When GaMnCa2S5 [#36] is calculated with DFT (r2SCAN), the vibrational entropy S_vib at T = 50 K is 21.6 J/(mol K), the vibrational entropy S_vib at T = 100 K is 77.4 J/(mol K), the vibrational entropy S_vib at T = 200 K is 185.4 J/(mol K), the vibrational entropy S_vib at T = 298 K is 262.8 J/(mol K), the vibrational entropy S_vib at T = 600 K is 412.2 J/(mol K) and the vibrational entropy S_vib at T = 1000 K is 525.6 J/(mol K).

When MgMoF6 [R-3] is calculated with r2SCAN+U, the constant-volume heat capacity at 50 K is 30.4 J/(mol K), the constant-volume heat capacity at 100 K is 80.0 J/(mol K), the constant-volume heat capacity at 200 K is 138.4 J/(mol K), the constant-volume heat capacity at 298 K is 164.8 J/(mol K), the constant-volume heat capacity at 600 K is 189.6 J/(mol K) and the constant-volume heat capacity at 1000 K is 196.0 J/(mol K).

We ran r2SCAN+U on Ni2ZnO4 [#88] and found that its constant-volume heat capacity at 50 K is 11.2 J/(mol K), its constant-volume heat capacity at 100 K is 42.7 J/(mol K), its constant-volume heat capacity at 200 K is 98.0 J/(mol K), its constant-volume heat capacity at 298 K is 129.5 J/(mol K), its constant-volume heat capacity at 600 K is 161.0 J/(mol K) and its constant-volume heat capacity at 1000 K is 169.4 J/(mol K).

When LaTi2Si2N [I4/mmm] (on the lattice of LaRu2Si2N) is calculated with PBEsol+DMFT, the electronic heat capacity coefficient is 19.512 mJ/(mol K²).

When Cu5Sn4 with In on 1 of 12 Sn sites is calculated with DFT (r2SCAN), the ΔV/V on formation from the elements is -6.14 %, the formation enthalpy is -0.0349 eV/atom and the energy relative to competing phases is 0.0120 eV/atom.

When Cu5FeSc6 [#71] is calculated with DFT (r2SCAN), the energy above the convex hull is 46 meV per atom, the energy of cohesion is 4.23 eV atom⁻¹, the density of states at the Fermi energy is 0.77 per eV per atom, the γ_band is 21.7 mJ/(mol K²) and the mass density is 5.31 g cm⁻³.

We ran DFT (r2SCAN) on Al2Mn3Si3 [#2] and found that its vibrational entropy S_vib at T = 50 K is 6.4 J/(mol K), its vibrational entropy S_vib at T = 100 K is 36.8 J/(mol K), its vibrational entropy S_vib at T = 200 K is 113.6 J/(mol K), its vibrational entropy S_vib at T = 298 K is 176.8 J/(mol K), its vibrational entropy S_vib at T = 600 K is 305.6 J/(mol K) and its vibrational entropy S_vib at T = 1000 K is 404.8 J/(mol K).

When HfRuRhAl [F-43m] is calculated with PBEsol+DMFT, the electronic heat capacity coefficient is 0.616 mJ/(mol K²).

When Be2SeS [P-4m2] is calculated with DFT (r2SCAN), the vibrational entropy S_vib at T = 50 K is 3.2 J/(mol K), the vibrational entropy S_vib at T = 100 K is 15.6 J/(mol K), the vibrational entropy S_vib at T = 200 K is 45.6 J/(mol K), the vibrational entropy S_vib at T = 298 K is 72.4 J/(mol K), the vibrational entropy S_vib at T = 600 K is 132.4 J/(mol K) and the vibrational entropy S_vib at T = 1000 K is 180.8 J/(mol K).

We ran r2SCAN+rVV10 on non-crystalline (Al2O3)0.408(TiO2)0.592 (remark: a learned potential made the glass) and found that its vibrational entropy (300 K) is 1.77 k_B per atom and its zero point energy EZP is 83.9 meV per atom.

When L12 Ir3Nb is calculated with PBEsol+DMFT, the electronic heat capacity coefficient is 3.428 mJ/(mol K²).

We ran DFT (r2SCAN) on Ag4Mg4Ba5 [#87] and found that its energy above the convex hull is 34 meV per atom, its energy of cohesion is 2.36 eV atom⁻¹, its density of states at the Fermi energy is 0.78 per eV per atom, its γ_band is 23.8 mJ/(mol K²) and its mass density is 4.75 g cm⁻³.

When Ga2Pd4Sc3 [#12] is calculated with DFT (r2SCAN), the energy above the convex hull is 85 meV per atom, the energy of cohesion is 4.61 eV atom⁻¹, the density of states at the Fermi energy is 0.46 per eV per atom, the γ_band is 9.81 mJ/(mol K²) and the mass density is 7.39 g cm⁻³.

We ran PBEsol+DMFT on Fe5Nb4Sc [#123] and found that its electronic heat capacity coefficient is 65.04 mJ/(mol K²).

We ran PBEsol+DMFT on CuCo3NiTa [#160] and found that its electronic heat capacity coefficient is 82.32 mJ/(mol K²).

When Zr2Ni2Pd [P4/mbm] is calculated with DFT (r2SCAN), the energy above the convex hull is 0.0 meV per atom, the energy of cohesion is 5.52 eV atom⁻¹, the density of states at the Fermi energy is 0.63 per eV per atom, the γ_band is 7.45 mJ/(mol K²) and the mass density is 8.49 g cm⁻³.

We ran PBEsol+DMFT on GaRhSc [#62] and found that its electronic heat capacity coefficient is 5.217 mJ/(mol K²).

We ran DFT (r2SCAN) on Sr2Ir3AuGe4 [P-4m2] and found that its energy above the convex hull is 110 meV per atom, its energy of cohesion is 4.95 eV atom⁻¹, its density of states at the Fermi energy is 0.59 per eV per atom, its γ_band is 13.8 mJ/(mol K²), its mass density is 10.6 g cm⁻³ and its SOC-corrected formation energy is -0.555 eV atom⁻¹.

We ran r2SCAN+rVV10 on LaCaBa2Se4 [#10] and found that its energy above the convex hull is 39 meV per atom, its energy of cohesion is 5.02 eV atom⁻¹, its density of states at the Fermi energy is 0.27 per eV per atom, its γ_band is 5.04 mJ/(mol K²) and its mass density is 5.15 g cm⁻³.

When Sn4Fe6ScGe2 [#191] is calculated with DFT (r2SCAN), the energy above the convex hull is 39 meV per atom, the energy of cohesion is 4.19 eV atom⁻¹, the density of states at the Fermi energy is 0.40 per eV per atom, the γ_band is 12.2 mJ/(mol K²), the mass density is 8.04 g cm⁻³ and the SOC-corrected formation energy is -0.128 eV atom⁻¹.

When Cd3Ca5Sr [#193] is calculated with DFT (r2SCAN), the energy above the convex hull is 54 meV per atom, the energy of cohesion is 1.92 eV atom⁻¹, the density of states at the Fermi energy is 0.76 per eV per atom, the γ_band is 16.11 mJ/(mol K²) and the mass density is 3.48 g cm⁻³.

When PdCr2V3 [#123] is calculated with DFT (r2SCAN), the energy above the convex hull is 54 meV per atom, the energy of cohesion is 4.24 eV atom⁻¹, the density of states at the Fermi energy is 0.84 per eV per atom, the γ_band is 11.82 mJ/(mol K²) and the mass density is 7.51 g cm⁻³.

When Al2V [#191] is calculated with PBEsol+DMFT, the electronic heat capacity coefficient is 11.550 mJ/(mol K²).

When non-crystalline As11Sb42Se47 is calculated with r2SCAN+rVV10 (remark: a learned potential made the glass), the vibrational entropy (300 K) is 5.39 k_B per atom and the zero point energy EZP is 22.0 meV per atom.

When Al12Cu7Ba2 [#174] is calculated with DFT (r2SCAN), the energy above the convex hull is 89 meV per atom, the energy of cohesion is 3.74 eV atom⁻¹, the density of states at the Fermi energy is 0.33 per eV per atom, the γ_band is 16.2 mJ/(mol K²) and the mass density is 4.81 g cm⁻³.

When In4Au5Ge [#1] is calculated with DFT (r2SCAN), the energy above the convex hull is 62 meV per atom, the energy of cohesion is 3.22 eV atom⁻¹, the density of states at the Fermi energy is 0.33 per eV per atom, the γ_band is 7.8 mJ/(mol K²), the mass density is 11.8 g cm⁻³ and the SOC-corrected formation energy is -0.166 eV atom⁻¹.

We ran r2SCAN+rVV10 on Rb6O2Se [#157] and found that its constant-volume heat capacity at 50 K is 117.9 J/(mol K), its constant-volume heat capacity at 100 K is 174.6 J/(mol K), its constant-volume heat capacity at 200 K is 207.9 J/(mol K), its constant-volume heat capacity at 298 K is 216.9 J/(mol K), its constant-volume heat capacity at 600 K is 222.3 J/(mol K) and its constant-volume heat capacity at 1000 K is 224.1 J/(mol K).

In the lab, Mo2C (phase not stated) shows a heat capacity of 60.21 J/(mol K) (298.15 K). When Mo2C (molybdenum hemicarbide) [#60] is calculated with DFT (r2SCAN), the constant-volume heat capacity at 50 K is 9.6 J/(mol K), the constant-volume heat capacity at 100 K is 29.7 J/(mol K), the constant-volume heat capacity at 200 K is 48.6 J/(mol K), the constant-volume heat capacity at 298 K is 58.8 J/(mol K), the constant-volume heat capacity at 600 K is 69.6 J/(mol K) and the constant-volume heat capacity at 1000 K is 72.9 J/(mol K).

When Au2HfSc [#123] is calculated with DFT (r2SCAN), the energy above the convex hull is 83 meV per atom, the energy of cohesion is 4.95 eV atom⁻¹, the density of states at the Fermi energy is 0.86 per eV per atom, the γ_band is 8.12 mJ/(mol K²), the mass density is 13.22 g cm⁻³ and the SOC-corrected formation energy is -0.676 eV atom⁻¹.

We ran self-consistent phonons (a learned potential corrected by r2SCAN, on DFT's structure as the potential relaxed it when warm) on SnTiZr19Sb12N3 [#149] (temperature: 300) and found that its SCPH phonon entropy Sph(300 K) from an ML potential with an r²SCAN correction is 1217 J/(mol K) and its SCPH anharmonicity σ at room temperature excluding zero-point fluctuations (interatomic potential corrected to the r2SCAN level) is 0.19.

When Sc5As2P2 [#64] is calculated with DFT (r2SCAN), the energy above the convex hull is 62 meV per atom, the energy of cohesion is 5.07 eV atom⁻¹, the density of states at the Fermi energy is 0.72 per eV per atom, the γ_band is 15.21 mJ/(mol K²) and the mass density is 4.27 g cm⁻³.

When ZnCa4Ba [#123] is calculated with DFT (r2SCAN), the energy above the convex hull is 34 meV per atom, the energy of cohesion is 2.02 eV atom⁻¹, the density of states at the Fermi energy is 0.73 per eV per atom, the γ_band is 10.26 mJ/(mol K²) and the mass density is 2.54 g cm⁻³.